First-principles data

[r2SCAN+rVV10 with HSE06 band edges] rhombohedral Al4C3 (0001)/cuprite Cu2O (111) interface: valence band offset ΔE_v (positive if lower in Cu2O) = -0.424 eV, conduction band offset ΔE_c (positive if lower in Cu2O) = -0.233 eV
[r2SCANh] Hf2Sn4Nb2O13 (P1): calculated E_g^dir = 2.63 eV, mass density = 6.58 g cm⁻³, ΔE vs. competing phases = 55 meV per atom
[r2SCAN+rVV10] I4/mcm TiSb2(110) on F-43m BeS(110) (remark: this method failed a lab check: work of separation): interfacial work of separation = 0.651 J/m2
[r²SCAN] Y2Ir3CuGe4 (P-4m2): absorption cross section per particle volume (C_abs/V) for a small sphere immersed in water, 400 to 700 nm = 23 μm²/μm³, absorption cross section per particle volume (C_abs/V) for a small sphere immersed in water, 700 to 1350 nm = 4.9 μm²/μm³
[r²SCAN] MgPd2Zn2 (C2/m): elastic constant C44 = 12.3 GPa, elastic constant C55 = 22.9 GPa, elastic constant C66 = 58.4 GPa, elastic constant C15 = 37.5 GPa, elastic constant C25 = -22.1 GPa, elastic constant C35 = -4.1 GPa
[AM05] SrMoF6 (P312), +0.8% biaxial strain in the (11-20) plane: largest single-site spin moment (m_max) = 1.634 μB, strain energy = 0.159 meV per atom, average in-plane stress (σ_xx + σ_yy)/2 (tensile > 0) = 0.260 GPa
[r²SCAN] Y2Ti4O11 (C2/c): strongest IR peak position = 249 cm⁻¹, integrated intensity of the strongest infrared absorption band = 2031 km/mol, IR intensity summed over all modes = 22971 km/mol, highest polar LO phonon frequency = 851 cm⁻¹
[SOGGA] MgHg2Zn2S5 (C2221): calculated lowest direct band-gap energy E_dir = 0.785 eV
[r²SCAN] MgHgS2 (Pna21): nearest-neighbour Mg–S distance = 2.44 Å, nearest-neighbour Hg–S distance = 2.57 Å
[PBEsol] Mg2In5Bi (Pbam), (100) surface, 13.6 Å film (remark: doubtful: the cells may differ in a second way, such as a distortion that only some of them made, so their differences needn't come from the stated change): specific surface energy = 0.53 J/m2
[r²SCAN] CeNi2Al3 (P6/mmm), (10-11) surface plane, top layer a half layer of Al, then Ni: displacement of surface aluminum atoms away from the middle of the slab = -0.06 Å
[r2SCAN+U] Fe2PaF11 (Ibam): mean Bader effective charge Q_B of Fe = 2.19 e, mean Bader effective charge Q_B of Pa = 3.36 e, mean Bader effective charge Q_B of F = -0.70 e